First-principles data

Mg2InBi2 (#11); r²SCAN+rVV10; unit cell volume: 276.6 Å³; number of atoms in the cell: 10; volume per atom: 27.66 Å³
Zn6STeSe4 (#12); PET-MAD-S 1.6 (machine-learned potential); unit cell volume (Z = 2): 460.5 Å³; volume per atom: 19.19 Å³
Mn2AlB2 MAB phase; GGA-PBEsol; unit cell volume: 88.31 Å³; number of atoms in the cell: 10
Ag3NO4 (#215); optPBE-vdW; unit cell volume: 108.9 Å³; number of atoms in the cell: 8
Ti (#229); r²SCAN; unit cell volume (2 atoms): 34.42 Å³
Sc5Zr2S8 (I4/mmm); r²SCAN+rVV10; unit cell volume (30 atoms): 555.0 Å³
double perovskite Sr2InSbO6; r²SCAN; unit cell volume: 267.8 Å³; number of atoms in the cell: 20
HfIrCu (#63); HSE12+SOC; unit cell volume (12 atoms): 193.7 Å³